DFT results

[r2SCAN] CoSnZr (I4/mcm), random alloy: volume = 18.2 Å³/atom
[r2SCAN] SrNbO3 (Pnma), (100) face: work function = 2.77 eV
[r2SCAN+rVV10] ErAgSe2 (P212121): density = 7.54 g/cm³, energy above competing phases = 11 meV/atom; vs expt.: density 7.25 g/cm³ (orthorhombic, AgErSe2 type, direct density measurement)
[r2SCAN+rVV10 with HSE06 band edges] Sn(100) on Si2N2O(010) (sinoite structure): electron barrier = 4.16 eV
[r2SCAN+rVV10] Sn(NO3)4 (P21/c): bulk modulus = 14 GPa
[r2SCAN] Ca2Ni2Ge2N (C2/m): electrons per atom (filled shells, Ni 3d) = 8.7, band centre from the Fermi level (filled shells, Ni 3d) = -2.40 eV, electrons per atom (filled shells, Ge 4s) = 1.6, band centre from the Fermi level (filled shells, Ge 4s) = -8.95 eV, electrons per atom (filled shells, Ge 4p) = 3.4, band centre from the Fermi level (filled shells, Ge 4p) = -2.98 eV
[r2SCAN] Sc2Zn16Ge (R3m): electrons per atom (filled shells, Sc 3d) = 2.3, band centre from the Fermi level (filled shells, Sc 3d) = -1.86 eV, electrons per atom (filled shells, Zn 3d) = 10, band centre from the Fermi level (filled shells, Zn 3d) = -8.05 eV, electrons per atom (filled shells, Ge 4s) = 1.8, band centre from the Fermi level (filled shells, Ge 4s) = -8.86 eV
[r2SCAN] ThHg2 (P63/mmc): permittivity at 633 nm (ε1) = -6.3, permittivity at 633 nm (ε2) = 31
[r2SCAN] Ti3VZn4 (Pmmm): states at the Fermi level = 0.47 per eV per atom
[r2SCAN+U] FeTi2O5 (Cmcm): highest mode slope = 4.7 cm-1/GPa, highest mode Gruneisen parameter = 1.13, least Gruneisen parameter of modes from 50 cm-1 = -0.8, bulk modulus = 184 GPa
[r2SCAN] Sc5Hf2Zr4 (C2/m): reflectance (450 nm) = 54 %, reflectance (550 nm) = 54 %, reflectance (633 nm) = 53 %, reflectance (650 nm) = 52 %
[r2SCAN] Mg4PtSn3 (P4/mmm): states at the Fermi level per eV per atom of its element (Pt 5d) = 0.28, states at the Fermi level per eV per atom of its element (Sn 5s) = 0.085, states at the Fermi level per eV per atom of its element (Sn 5p) = 0.43